Simulation summary

Within r2SCAN+U, Ba2CrTaO6 (P63/mmc) is found to have a sizes of spin moments (with spin-orbit coupling, Cr) of 2.35 μB.
Ir1 Ni1 O6 Te1 (P-31c, No. 163) was studied in r2SCAN+U, where its sizes of spin moments (with spin-orbit coupling, Ni) equals 1.73 μB.
Within r2SCAN meta-GGA, Pt1 Rh2 V1 (P4/mmm, No. 123) is found to have a sizes of spin moments (with spin-orbit coupling, V) of 0.79 μB.
Ba3 Ir1 O6 (C2/m, No. 12) was studied in r2SCAN meta-GGA, where its sizes of spin moments (with spin-orbit coupling, Ir) equals 1.13 μB and its sizes of spin moments (with spin-orbit coupling, O) equals 0.15 μB.